Calculated properties

DFT-r2SCAN run on orthorhombic CuFeIrS4 (space group #74) finished: PDOS(EF) of copper 3d orbitals per eV per atom of Cu = 0.17, PDOS(EF) of iron 3d orbitals per eV per atom of Fe = 0.25, PDOS(EF) of iridium 5d orbitals per eV per atom of Ir = 0.23, PDOS(EF) of sulfur 3p orbitals per eV per atom of S = 0.16
DFT-r2SCAN run on monoclinic PdAu4Zn (space group #12) finished: PDOS(EF) of palladium 4d orbitals per eV per atom of Pd = 0.23, PDOS(EF) of gold 5d orbitals per eV per atom of Au = 0.070, PDOS(EF) of zinc 3d orbitals per eV per atom of Zn = 0.004
DFT-r2SCAN run on ZrCu2Ga2 (space group I4/mmm) finished: PDOS(EF) of zirconium 4d orbitals per eV per atom of Zr = 0.94, PDOS(EF) of copper 3d orbitals per eV per atom of Cu = 0.11, PDOS(EF) of gallium 4s orbitals per eV per atom of Ga = 0.033, PDOS(EF) of gallium 4p orbitals per eV per atom of Ga = 0.24
DFT-r2SCAN run on tetragonal ordered ScCd0.2Zn0.8 (space group #123) finished: PDOS(EF) of scandium 3d orbitals per eV per atom of Sc = 1.23, PDOS(EF) of cadmium 4d orbitals per eV per atom of Cd = 0.019, PDOS(EF) of zinc 3d orbitals per eV per atom of Zn = 0.021
DFT-r2SCAN run on HfMoFe (space group Imma) finished: PDOS(EF) of hafnium 5d orbitals per eV per atom of Hf = 0.55, PDOS(EF) of molybdenum 4d orbitals per eV per atom of Mo = 0.68, PDOS(EF) of iron 3d orbitals per eV per atom of Fe = 0.54
DFT-r2SCAN run on hexagonal Ni2Ta9Se6 (space group #189) finished: PDOS(EF) of nickel 3d orbitals per eV per atom of Ni = 0.58, PDOS(EF) of tantalum 5d orbitals per eV per atom of Ta = 0.51, PDOS(EF) of selenium 4p orbitals per eV per atom of Se = 0.065
DFT-r2SCAN run on hexagonal Sc6FeAs2 (space group #189) finished: PDOS(EF) of scandium 3d orbitals per eV per atom of Sc = 0.93, PDOS(EF) of iron 3d orbitals per eV per atom of Fe = 0.33, PDOS(EF) of arsenic 4s orbitals per eV per atom of As = 0.009, PDOS(EF) of arsenic 4p orbitals per eV per atom of As = 0.10
DFT-r2SCAN run on SrIr3Si2 (space group Imma) finished: PDOS(EF) of strontium 4d orbitals per eV per atom of Sr = 0.15, PDOS(EF) of iridium 5d orbitals per eV per atom of Ir = 0.32, PDOS(EF) of silicon 3p orbitals per eV per atom of Si = 0.18
DFT-r2SCAN run on tetragonal BaAg2BSe4 (space group #121) finished: PDOS(EF) of silver 4d orbitals per eV per atom of Ag = 0.33, PDOS(EF) of barium 5d orbitals per eV per atom of Ba = 0.086, PDOS(EF) of boron 2p orbitals per eV per atom of B = 0.063, PDOS(EF) of selenium 4p orbitals per eV per atom of Se = 0.69
DFT-r2SCAN run on hexagonal ScZrPt4Ga2 (space group #187) finished: PDOS(EF) of scandium 3d orbitals per eV per atom of Sc = 0.61, PDOS(EF) of zirconium 4d orbitals per eV per atom of Zr = 0.74, PDOS(EF) of platinum 5d orbitals per eV per atom of Pt = 0.19, PDOS(EF) of gallium 4s orbitals per eV per atom of Ga = 0.034, PDOS(EF) of gallium 4p orbitals per eV per atom of Ga = 0.61
DFT-r2SCAN run on orthorhombic Ag5Zn3 (space group #65) finished: PDOS(EF) of silver 4d orbitals per eV per atom of Ag = 0.038, PDOS(EF) of zinc 3d orbitals per eV per atom of Zn = 0.004
r2SCAN+rVV10 run on CdBiSb (space group C2) finished: PDOS(EF) of cadmium 4d orbitals per eV per atom of Cd = 0.001, PDOS(EF) of bismuth 6s orbitals per eV per atom of Bi = 0.012, PDOS(EF) of bismuth 6p orbitals per eV per atom of Bi = 0.097, PDOS(EF) of antimony 5s orbitals per eV per atom of Sb = 0.008, PDOS(EF) of antimony 5p orbitals per eV per atom of Sb = 0.073
DFT-r2SCAN run on tetragonal SrRhZn2Ga (space group #123) finished: PDOS(EF) of strontium 4d orbitals per eV per atom of Sr = 0.63, PDOS(EF) of rhodium 4d orbitals per eV per atom of Rh = 0.44, PDOS(EF) of zinc 3d orbitals per eV per atom of Zn = 0.004, PDOS(EF) of gallium 4s orbitals per eV per atom of Ga = 0.013, PDOS(EF) of gallium 4p orbitals per eV per atom of Ga = 0.36
DFT-r2SCAN run on tetragonal Zr2WRu5B2 (space group #127) finished: PDOS(EF) of zirconium 4d orbitals per eV per atom of Zr = 0.37, PDOS(EF) of tungsten 5d orbitals per eV per atom of W = 0.31, PDOS(EF) of ruthenium 4d orbitals per eV per atom of Ru = 0.16, PDOS(EF) of boron 2p orbitals per eV per atom of B = 0.039
DFT-r2SCAN run on tetragonal Sc5Ir4In (space group #123) finished: PDOS(EF) of scandium 3d orbitals per eV per atom of Sc = 0.19, PDOS(EF) of iridium 5d orbitals per eV per atom of Ir = 0.12, PDOS(EF) of indium 5s orbitals per eV per atom of In = 0.032, PDOS(EF) of indium 5p orbitals per eV per atom of In = 0.29
DFT-r2SCAN run on tetragonal SrMg2Pd2 (space group #139) finished: PDOS(EF) of strontium 4d orbitals per eV per atom of Sr = 0.38, PDOS(EF) of palladium 4d orbitals per eV per atom of Pd = 0.11
DFT-r2SCAN run on Ca2Pd3Ga4Ge (space group P-4m2) finished: PDOS(EF) of calcium 3d orbitals per eV per atom of Ca = 0.37, PDOS(EF) of palladium 4d orbitals per eV per atom of Pd = 0.23, PDOS(EF) of gallium 4s orbitals per eV per atom of Ga = 0.065, PDOS(EF) of gallium 4p orbitals per eV per atom of Ga = 0.47, PDOS(EF) of germanium 4s orbitals per eV per atom of Ge = 0.050, PDOS(EF) of germanium 4p orbitals per eV per atom of Ge = 0.24
DFT-r2SCAN run on ScAuZn2 (space group Fm-3m) finished: PDOS(EF) of scandium 3d orbitals per eV per atom of Sc = 0.65, PDOS(EF) of gold 5d orbitals per eV per atom of Au = 0.10, PDOS(EF) of zinc 3d orbitals per eV per atom of Zn = 0.006
DFT-r2SCAN run on cubic Zr2TcRu (space group #225) finished: PDOS(EF) of zirconium 4d orbitals per eV per atom of Zr = 0.27, PDOS(EF) of technetium 4d orbitals per eV per atom of Tc = 0.38, PDOS(EF) of ruthenium 4d orbitals per eV per atom of Ru = 0.28
DFT-r2SCAN run on Ca2Ir3Ga5 (space group Ibam) finished: PDOS(EF) of calcium 3d orbitals per eV per atom of Ca = 0.33, PDOS(EF) of iridium 5d orbitals per eV per atom of Ir = 0.54, PDOS(EF) of gallium 4s orbitals per eV per atom of Ga = 0.041, PDOS(EF) of gallium 4p orbitals per eV per atom of Ga = 0.42
DFT-r2SCAN run on tetragonal Ga5Sn4 (space group #139) finished: PDOS(EF) of gallium 4s orbitals per eV per atom of Ga = 0.11, PDOS(EF) of gallium 4p orbitals per eV per atom of Ga = 0.25, PDOS(EF) of tin 5s orbitals per eV per atom of Sn = 0.084, PDOS(EF) of tin 5p orbitals per eV per atom of Sn = 0.35
DFT-r2SCAN run on L10 FeNi finished: PDOS(EF) of iron 3d orbitals per eV per atom of Fe = 0.62, PDOS(EF) of nickel 3d orbitals per eV per atom of Ni = 0.39
DFT-r2SCAN run on hexagonal La5Al5Sn (space group #187) finished: PDOS(EF) of lanthanum 5d orbitals per eV per atom of La = 1.07, PDOS(EF) of lanthanum 4f orbitals per eV per atom of La = 0.10, PDOS(EF) of aluminum 3p orbitals per eV per atom of Al = 0.29, PDOS(EF) of tin 5s orbitals per eV per atom of Sn = 0.034, PDOS(EF) of tin 5p orbitals per eV per atom of Sn = 0.13
DFT-r2SCAN run on triclinic Rh3Ga5 (space group #2) finished: PDOS(EF) of rhodium 4d orbitals per eV per atom of Rh = 0.37, PDOS(EF) of gallium 4s orbitals per eV per atom of Ga = 0.026, PDOS(EF) of gallium 4p orbitals per eV per atom of Ga = 0.12
DFT-r2SCAN run on tetragonal Sc4MgAu5 (space group #123) finished: PDOS(EF) of scandium 3d orbitals per eV per atom of Sc = 0.79, PDOS(EF) of gold 5d orbitals per eV per atom of Au = 0.086
DFT-r2SCAN run on orthorhombic LaCo2BC (space group #63) finished: PDOS(EF) of lanthanum 5d orbitals per eV per atom of La = 0.33, PDOS(EF) of lanthanum 4f orbitals per eV per atom of La = 0.062, PDOS(EF) of cobalt 3d orbitals per eV per atom of Co = 0.95, PDOS(EF) of boron 2p orbitals per eV per atom of B = 0.29, PDOS(EF) of carbon 2p orbitals per eV per atom of C = 0.24
DFT-r2SCAN run on tetragonal LaRh2GaP (space group #129) finished: PDOS(EF) of lanthanum 5d orbitals per eV per atom of La = 0.73, PDOS(EF) of lanthanum 4f orbitals per eV per atom of La = 0.091, PDOS(EF) of rhodium 4d orbitals per eV per atom of Rh = 0.64, PDOS(EF) of gallium 4s orbitals per eV per atom of Ga = 0.046, PDOS(EF) of gallium 4p orbitals per eV per atom of Ga = 0.65, PDOS(EF) of phosphorus 3p orbitals per eV per atom of P = 0.42
DFT-r2SCAN run on Cu2Ag3Au3 (space group Immm) finished: PDOS(EF) of copper 3d orbitals per eV per atom of Cu = 0.096, PDOS(EF) of silver 4d orbitals per eV per atom of Ag = 0.048, PDOS(EF) of gold 5d orbitals per eV per atom of Au = 0.069
DFT-r2SCAN run on CaScNi2Ge2 (space group P-3m1) finished: PDOS(EF) of calcium 3d orbitals per eV per atom of Ca = 0.29, PDOS(EF) of scandium 3d orbitals per eV per atom of Sc = 0.50, PDOS(EF) of nickel 3d orbitals per eV per atom of Ni = 0.59, PDOS(EF) of germanium 4s orbitals per eV per atom of Ge = 0.009, PDOS(EF) of germanium 4p orbitals per eV per atom of Ge = 0.44
DFT-r2SCAN run on rhombohedral Fe2Ir3 (space group #166) finished: PDOS(EF) of iron 3d orbitals per eV per atom of Fe = 0.72, PDOS(EF) of iridium 5d orbitals per eV per atom of Ir = 0.87
DFT-r2SCAN run on Ca2Ag5Ga5 (space group Pmmm) finished: PDOS(EF) of calcium 3d orbitals per eV per atom of Ca = 0.38, PDOS(EF) of silver 4d orbitals per eV per atom of Ag = 0.053, PDOS(EF) of gallium 4s orbitals per eV per atom of Ga = 0.060, PDOS(EF) of gallium 4p orbitals per eV per atom of Ga = 0.36
DFT-r2SCAN run on URu2Rh (space group P4/mmm) finished: PDOS(EF) of uranium 6d orbitals per eV per atom of U = 0.27, PDOS(EF) of uranium 5f orbitals per eV per atom of U = 0.85, PDOS(EF) of ruthenium 4d orbitals per eV per atom of Ru = 0.51, PDOS(EF) of rhodium 4d orbitals per eV per atom of Rh = 0.35